We ran DFT (r2SCAN) on FeMn$_4$GeB$_2$ (space group I4/mcm, no. 140) and found that its cell volume (Z = 4) is 341.4 Å³.
We ran BEEF-vdW on dry ice (carbon dioxide) and found that its cell volume is 193.0 Å³, its number of formula units Z is 4 and its volume per atom is 16.09 Å³.
We ran PET-MAD-S 1.6 (machine-learned potential) on In2GaSbAs2 (space group I-4m2) and found that its cell volume is 341.8 Å³, its number of formula units Z is 2 and its volume per atom is 28.48 Å³.
We ran DFT (r2SCAN) on silver niobate (AgNbO$_3$) (space group R3c, no. 161) and found that its cell volume (hexagonal axes, Z = 6) is 368.1 Å³ and its volume per atom is 12.27 Å³.
When Re$_5$CN (space group P$\bar{6}$m2, no. 187) is calculated with DFT (r2SCAN), the cell volume (Z = 2) is 167.2 Å³.
We ran HSEsol on rock-salt calcium selenide and found that its cell volume is 203.5 Å³ and its number of formula units Z is 4.
We ran DFT (r2SCAN) on intermetallic Sc$_2$MgRu (space group Fm$\bar{3}$m, no. 225) and found that its cell volume (Z = 4) is 298.7 Å³.
We ran DFT (r2SCAN) on cadmium tin arsenide (CdSnAs$_2$) (space group R$\bar{3}$m, no. 166) and found that its cell volume (hexagonal axes) is 273.9 Å³ and its number of formula units Z is 3.
We ran DFT (r2SCAN) on Ti$_2$GaSiN$_5$ (space group P2$_1$/c, no. 14) and found that its cell volume is 817.2 Å³ and its number of formula units Z is 8.
When PbMgC$_2$O$_6$ (space group R$\bar{3}$, no. 148) is calculated with DFT (r2SCAN), the cell volume (hexagonal axes) is 348.9 Å³ and the number of atoms in the cell is 30.
When YFeSi (yttrium iron silicide) (space group P4/nmm, no. 129) is calculated with DFT (PBE), the cell volume (6 atoms) is 106.3 Å³.
When NaBr$_2$F (space group P4/mmm, no. 123) is calculated with WC, the cell volume is 95.15 Å³ and the number of atoms in the cell is 4.
When thorium oxysulfide (ThOS) (space group P4/nmm, no. 129) is calculated with DFT (PBE), the cell volume is 107.7 Å³ and the number of atoms in the cell is 6.
We ran DFT (r2SCAN) on Ba2CoUO6 (space group Fm-3m) and found that its cell volume is 580.7 Å³ and its number of atoms in the cell is 40.
When TlSnSbO6 (space group P-421m) is calculated with r2SCAN+rVV10, the cell volume is 225.9 Å³ and the number of atoms in the cell is 18.
When intermetallic CrRu$_2$Zn$_2$ (space group I4/mmm, no. 139) is calculated with DFT (r2SCAN), the cell volume (10 atoms) is 132.7 Å³ and the volume per atom is 13.27 Å³.
We ran PET-MAD-S 1.6 (machine-learned potential) on eta-InCu$_2$ and found that its cell volume is 89.38 Å³ and its number of atoms in the cell is 6.
When SnGeSi2O8 (space group Immm) is calculated with LAK, the cell volume (24 atoms) is 224.3 Å³ and the volume per atom is 9.345 Å³.
When Al$_8$Cu$_4$Ag$_3$KTe$_{16}$ (space group I$\bar{4}$, no. 82) is calculated with HSEsol, the cell volume (Z = 2) is 1864 Å³ and the volume per atom is 29.12 Å³.
We ran MS2 on Sr$_2$AgAs (strontium silver arsenide) (space group Fm$\bar{3}$m, no. 225) and found that its cell volume is 447.8 Å³ and its number of atoms in the cell is 16.
When intermetallic BaAgBi (space group P6$_3$/mmc, no. 194) is calculated with DFT (PBE), the cell volume is 210.6 Å³ and the number of atoms in the cell is 6.
We ran DFT (PBE) on HoCr12B6 (space group R-3m) and found that its cell volume (hexagonal axes, Z = 3) is 612.8 Å³.
We ran PET-OMat-S (machine-learned potential) on intermetallic Fe$_2$Co$_4$Ni$_3$Pd (space group P1, no. 1) and found that its cell volume is 115.1 Å³ and its number of atoms in the cell is 10.
We ran DFT (PBEsol) on LaNi$_2$Ge$_2$ (lanthanum nickel germanide) (space group I4/mmm, no. 139) and found that its cell volume (10 atoms) is 168.7 Å³.
When Nb2MnIn (space group P4/mmm) is calculated with MACE-MPA-0 (machine-learned potential), the cell volume (Z = 1) is 69.86 Å³ and the volume per atom is 17.46 Å³.
When MgMnSe$_2$ (magnesium manganese selenide) (space group I4$_1$/amd, no. 141) is calculated with SevenNet-0 (machine-learned potential), the cell volume is 663.8 Å³, the number of formula units Z is 8 and the volume per atom is 20.74 Å³.
When C$_{13}$H$_{21}$ClO$_4$ (space group P$\bar{1}$, no. 2) is calculated with r2SCAN+rVV10, the cell volume (78 atoms) is 659.9 Å³.
We ran DFT (PBE) on ZnTe (space group P63/mmc) and found that its cell volume (4 atoms) is 96.98 Å³ and its volume per atom is 24.25 Å³.
We ran DFT (PBEsol) on Y$_3$AsTe$_2$ (space group P$\bar{3}$m1, no. 164) and found that its cell volume is 159.9 Å³ and its number of formula units Z is 1.
When Ba8LaYN10 (space group P4) is calculated with MACE-MPA-0 (machine-learned potential), the cell volume is 443.3 Å³ and the number of formula units Z is 1.
When MnCdTe2 (space group P-4m2) is calculated with PBEsol+U, the cell volume (4 atoms) is 133.0 Å³ and the volume per atom is 33.26 Å³.
When Co$_2$HfSi$_2$ (cobalt hafnium silicide) (space group I4/mmm, no. 139) is calculated with DFT (PBE), the cell volume (10 atoms) is 133.5 Å³.